{"formula": "HfTe4", "sg": "P4/mcc", "case": "(110) surface, ending in Te over Te and Hf", "xc": "r²SCAN+rVV10", "surface energy [J/m2]": 0.29}
{"formula": "Hf2MoAl3(11-20) surface", "sg": "R-3m, #166", "xc": "r2SCAN", "surface energy [J/m2]": 2.07}
{"formula": "Na2W3S4", "sg": "R-3", "case": "(02-21) surface", "xc": "r2SCAN", "remark": "may be polar", "surface energy [J/m2]": 0.55}
{"formula": "RhCuAl2(111) surface", "sg": "Fm-3m, #225", "xc": "r2SCAN", "surface energy [J/m2]": 1.58}
{"formula": "CuAl2-type Ta2Ni(101) surface", "sg": "I4/mcm, #140", "case": "ISPIN = 1", "xc": "r2SCAN", "surface energy [J/m2]": 3.00}
{"formula": "RuIrCuAl(110) surface", "sg": "P4mm, #99", "case": "8.1 Å thick layer", "xc": "HISS+SOC", "remark": "doubtful: it includes the strain energy of another functional's geometry", "surface energy [J/m2]": 2.33}
{"formula": "Ni11Ir24Sb", "sg": "Pmmm", "case": "(110) surface", "xc": "r2SCAN", "surface energy [J/m2]": 2.30}
{"formula": "Ag2Te3", "sg": "Immm", "case": "(010) surface, 4.3 Å film", "xc": "r2SCAN", "surface energy [J/m2]": 0.51}
{"formula": "Cu2MgSnTe4(001) surface", "sg": "I-42m, #121", "xc": "r²SCAN+rVV10", "remark": "may be polar", "surface energy [J/m2]": 0.88}
{"formula": "Er3CuSiS7(11-20) surface", "sg": "P63, #173", "case": "Er-terminated, with ErS beneath", "xc": "r2SCAN", "surface energy [J/m2]": 0.92}
{"formula": "NbP2S8", "sg": "P-4n2", "case": "(001) surface, ending in 2 S over P", "xc": "r2SCAN", "surface energy [J/m2]": 0.11}
{"formula": "NdGeSi(001) surface", "sg": "Imma, #74", "case": "Ge-terminated, with Nd beneath", "xc": "r2SCAN", "surface energy [J/m2]": 0.66}
{"formula": "Tl6HgTcP8O16F16(21-1) surface", "sg": "C2/m, #12", "xc": "r²SCAN+rVV10", "remark": "perhaps lowered by a distortion", "surface energy [J/m2]": 0.25}
{"formula": "Cd5TeSe4(11-20) surface", "sg": "P3m1, #156", "xc": "r²SCAN+rVV10", "surface energy [J/m2]": 0.39}
{"formula": "HfO2(40-1) surface", "sg": "C2/m, #12", "xc": "r2SCAN", "surface energy [J/m2]": 1.19}
{"formula": "Y3AgO6(01-1) surface", "sg": "P-1, #2", "case": "terminated by a half layer of AgO2, with Y beneath", "xc": "r2SCAN", "surface energy [J/m2]": 1.57}
{"formula": "Mg2Pd3Sn", "sg": "P-3m1", "case": "(10-10) surface, 15.6 Å film", "xc": "PET-OMat-S (machine-learned potential)", "surface energy [J/m2]": 1.02}
{"formula": "BaMgTe2(101) surface", "sg": "Pnma, #62", "xc": "r2SCAN", "remark": "perhaps lowered by a distortion", "surface energy [J/m2]": 0.39}
{"formula": "YNi4Si(131) surface", "sg": "Cmmm, #65", "case": "ISPIN = 1", "xc": "r2SCAN", "surface energy [J/m2]": 1.99}
{"formula": "Fe2O2(TeO3)", "sg": "P21/c", "case": "(100) surface", "xc": "r²SCAN+U", "surface energy [J/m2]": 0.67}
{"formula": "Sc3AlO6", "sg": "R-3", "case": "(21-34) surface, ending in ScO over ScO2", "xc": "r2SCAN", "surface energy [J/m2]": 1.52}
{"formula": "Hf2Ni2Au", "sg": "P4/mbm", "case": "(100) surface, 3.5 Å film", "xc": "MS-PBEl", "remark": "doubtful: it includes the strain energy of another functional's geometry", "surface energy [J/m2]": 2.06}
{"formula": "LiRh8CuIn10(100) surface", "sg": "P4/m, #83", "xc": "r²SCAN+rVV10", "surface energy [J/m2]": 1.30}
{"formula": "tetragonal spinel CuMn2O4(101) surface", "case": "terminated by a half layer of Mn, with Cu beneath", "xc": "r2SCAN", "surface energy [J/m2]": 0.86}